First-principles data

formula; space group; case; method; result
SrAl2O4; Pnma; -; r²SCAN; "theoretical density 4.80 g cm⁻³; decomposition energy ΔE_d (compound minus competing phases) 162 meV/atom; atomization energy per atom 6.07 eV/atom"
CaMg2As2; P-3m1, trigonal; (0001) plane strained biaxially by -0.75%; GGA-PBEsol; "softest optical mode frequency at q = 0 (negative if unstable) 111.9 cm^-1; average κ_L at room temperature 5.969 W/m-K; phonon thermal conductivity perpendicular to the c-axis at room temperature 6.188 W/m-K; c-axis κ_lat at room temperature 5.530 W/m-K; mean κ_lat of the monoisotopic crystal at room temperature 6.034 W/m-K"